Calculated properties

HfRhP [F-43m] | DFT (LDA) | unit cell volume: 201.3 Å³ | number of formula units Z: 4
Sn5GeSi3C [Cm] | HSE12 | unit-cell volume (Z = 2): 491.6 Å³
Rb2PdHBr6 [C2/m] | r2SCAN+rVV10 | cell volume V: 563.0 Å³ | number of formula units Z: 2 | volume per atom: 28.15 Å³
Ga4TeSe3 [P3m1] | r2SCAN+D4 | unit cell volume: 209.1 Å³ | number of atoms in the cell: 8
ScGaAlN3 [P3m1] | DFT-PBE | volume of the unit cell: 59.58 Å³ | number of atoms in the cell: 6 | volume per atom: 9.930 Å³
Tl3CuNb2Se12 [P2_1/c] | rVV10 | unit cell volume: 1980 Å³ | number of formula units Z: 4
YTeF [P4/nmm] | DFT-PBEsol | volume of the conventional unit cell (6 atoms): 144.3 Å³ | volume per atom: 24.04 Å³
CeWO5 [C2/c] | DFT-r2SCAN | unit cell volume (Z = 4): 394.2 Å³
YRhAs [P-62m] | DFT-r2SCAN | volume of the conventional unit cell (Z = 3): 165.1 Å³
Co2FeMg [P4/mmm] | DFT-PBE | unit-cell volume: 50.81 Å³ | number of atoms in the cell: 4
W2Tc3Al [P4/mmm] | DFT-r2SCAN | unit cell volume: 88.62 Å³ | number of atoms in the cell: 6
Pb5SnS4Se2 [P-3m1] | DFT-PBEsol | unit-cell volume (12 atoms): 314.2 Å³ | volume per atom: 26.18 Å³
TaP2Se6 [R3] | r2SCAN+rVV10 | unit cell volume (hexagonal axes): 671.2 Å³ | number of atoms in the cell: 27
Ba15SrTi24O64 [Cm] | DFT-r2SCAN | unit cell volume: 2989 Å³ | number of formula units Z: 2
Ta3Nb3C4N2 [Pm] | DFT-PBE | cell volume: 144.3 Å³ | number of formula units Z: 1
Ca3Al2Si2 [Immm] | MACE-MPA-0 (machine-learned potential) | unit cell volume (Z = 2): 340.9 Å³